First-principles data

BiZnAu$_{6}$Ba$_{2}$ in C2/m; r2SCAN meta-GGA; reflectance at 450 nm: 52 %; reflectance at 550 nm: 58 %; reflectance at 633 nm: 60 %; reflectance at 650 nm: 61 %
Y3NiIr2Al3 in P-62m; r2SCAN meta-GGA; reflectance at 450 nm: 56 %; reflectance at 550 nm: 55 %; reflectance at 633 nm: 61 %; reflectance at 650 nm: 61 %
AuCuPdTi in I$\bar{4}$m2; r2SCAN meta-GGA; reflectance at 450 nm: 57 %; reflectance at 550 nm: 54 %; reflectance at 633 nm: 56 %; reflectance at 650 nm: 56 %
Sc$_{4}$Sb$_{3}$As in Cmmm; r2SCAN meta-GGA; reflectance at 450 nm: 46 %; reflectance at 550 nm: 41 %; reflectance at 633 nm: 43 %; reflectance at 650 nm: 43 %
Pd$_{4}$La$_{3}$As$_{4}$ in Immm; r2SCAN meta-GGA; reflectance at 450 nm: 40 %; reflectance at 550 nm: 44 %; reflectance at 633 nm: 46 %; reflectance at 650 nm: 46 %
Co$_{4}$ZnCu$_{3}$O$_{12}$ in Im$\bar{3}$; r2SCAN+U; reflectance at 450 nm: 34 %; reflectance at 550 nm: 35 %; reflectance at 633 nm: 33 %; reflectance at 650 nm: 33 %
InZnAuPd in F$\bar{4}$3m; r2SCAN meta-GGA; reflectance at 450 nm: 48 %; reflectance at 550 nm: 44 %; reflectance at 633 nm: 62 %; reflectance at 650 nm: 76 %
Cr$_{2}$W$_{3}$VB$_{4}$ in Amm2; r2SCAN meta-GGA; reflectance at 450 nm: 53 %; reflectance at 550 nm: 55 %; reflectance at 633 nm: 53 %; reflectance at 650 nm: 55 %
Sn$_{4}$Au$_{2}$Na$_{3}$ in C2/m; r2SCAN meta-GGA; reflectance at 450 nm: 60 %; reflectance at 550 nm: 56 %; reflectance at 633 nm: 51 %; reflectance at 650 nm: 50 %
AuCu$_{2}$Si in Pmmm; r2SCAN meta-GGA; reflectance at 450 nm: 61 %; reflectance at 550 nm: 70 %; reflectance at 633 nm: 72 %; reflectance at 650 nm: 73 %
BiPtAs in P2$_{1}$3; r2SCAN meta-GGA; reflectance at 450 nm: 59 %; reflectance at 550 nm: 58 %; reflectance at 633 nm: 58 %; reflectance at 650 nm: 57 %
HfZrAs2Se2 in Imm2; r2SCAN meta-GGA; reflectance at 450 nm: 42 %; reflectance at 550 nm: 43 %; reflectance at 633 nm: 44 %; reflectance at 650 nm: 44 %
BiPt2O6 in P-31m; r2SCAN meta-GGA; reflectance at 450 nm: 27 %; reflectance at 550 nm: 25 %; reflectance at 633 nm: 19 %; reflectance at 650 nm: 18 %
Ga$_{2}$Ir$_{3}$Mg$_{3}$B in P$\bar{6}$2m; r2SCAN meta-GGA; reflectance at 450 nm: 49 %; reflectance at 550 nm: 48 %; reflectance at 633 nm: 44 %; reflectance at 650 nm: 44 %
ZnCuNi$_{2}$ in P4/mmm; r2SCAN meta-GGA; reflectance at 450 nm: 52 %; reflectance at 550 nm: 60 %; reflectance at 633 nm: 62 %; reflectance at 650 nm: 62 %
Mo$_{2}$P$_{3}$ in P$\bar{6}$m2; r2SCAN meta-GGA; reflectance at 450 nm: 44 %; reflectance at 550 nm: 41 %; reflectance at 633 nm: 45 %; reflectance at 650 nm: 46 %
orthorhombic RuScSi; r2SCAN meta-GGA; reflectance at 450 nm: 47 %; reflectance at 550 nm: 50 %; reflectance at 633 nm: 50 %; reflectance at 650 nm: 50 %
Au$_{3}$Sb in Cmcm; r2SCAN meta-GGA; reflectance at 450 nm: 61 %; reflectance at 550 nm: 63 %; reflectance at 633 nm: 68 %; reflectance at 650 nm: 70 %
PtTiSi in P2$_{1}$/m; r2SCAN meta-GGA; reflectance at 450 nm: 49 %; reflectance at 550 nm: 54 %; reflectance at 633 nm: 55 %; reflectance at 650 nm: 55 %
Sn$_{2}$InCuBa in Imm2; r2SCAN meta-GGA; reflectance at 450 nm: 61 %; reflectance at 550 nm: 59 %; reflectance at 633 nm: 58 %; reflectance at 650 nm: 58 %
Sn$_{2}$AuPd$_{4}$Ca in R$\bar{3}$m; r2SCAN meta-GGA; reflectance at 450 nm: 39 %; reflectance at 550 nm: 42 %; reflectance at 633 nm: 48 %; reflectance at 650 nm: 51 %
Ca2Pd4AuAs3 in P-4m2; r2SCAN meta-GGA; reflectance at 450 nm: 41 %; reflectance at 550 nm: 49 %; reflectance at 633 nm: 57 %; reflectance at 650 nm: 58 %
GaPtMg$_{2}$La in I4mm; r2SCAN meta-GGA; reflectance at 450 nm: 56 %; reflectance at 550 nm: 60 %; reflectance at 633 nm: 68 %; reflectance at 650 nm: 68 %
Sc$_{4}$Sb$_{2}$AsS in P2/m; r2SCAN meta-GGA; reflectance at 450 nm: 41 %; reflectance at 550 nm: 38 %; reflectance at 633 nm: 37 %; reflectance at 650 nm: 37 %
ScYLa$_{2}$S$_{4}$ in P2/m; r2SCAN meta-GGA; reflectance at 450 nm: 20 %; reflectance at 550 nm: 44 %; reflectance at 633 nm: 69 %; reflectance at 650 nm: 73 %
Al$_{9}$LaSr$_{2}$ in R$\bar{3}$m; r2SCAN meta-GGA; reflectance at 450 nm: 62 %; reflectance at 550 nm: 63 %; reflectance at 633 nm: 67 %; reflectance at 650 nm: 66 %
AlInCu$_{2}$Pd$_{2}$Hf$_{2}$ in P$\bar{4}$m2; r2SCAN meta-GGA; reflectance at 450 nm: 34 %; reflectance at 550 nm: 42 %; reflectance at 633 nm: 54 %; reflectance at 650 nm: 56 %
Pt$_{5}$PdP in P4/mmm; r2SCAN meta-GGA; reflectance at 450 nm: 53 %; reflectance at 550 nm: 59 %; reflectance at 633 nm: 61 %; reflectance at 650 nm: 62 %
Ga$_{3}$IrHf$_{4}$ in Pmm2; r2SCAN meta-GGA; reflectance at 450 nm: 47 %; reflectance at 550 nm: 50 %; reflectance at 633 nm: 55 %; reflectance at 650 nm: 56 %
Au$_{5}$La in P6/mmm; r2SCAN meta-GGA; reflectance at 450 nm: 45 %; reflectance at 550 nm: 49 %; reflectance at 633 nm: 58 %; reflectance at 650 nm: 59 %
Cu$_{3}$MgLa$_{2}$ in P$\bar{3}$m1; r2SCAN meta-GGA; reflectance at 450 nm: 47 %; reflectance at 550 nm: 58 %; reflectance at 633 nm: 59 %; reflectance at 650 nm: 58 %
PtPd$_{2}$Mg in Fm$\bar{3}$m; r2SCAN meta-GGA; reflectance at 450 nm: 55 %; reflectance at 550 nm: 61 %; reflectance at 633 nm: 54 %; reflectance at 650 nm: 54 %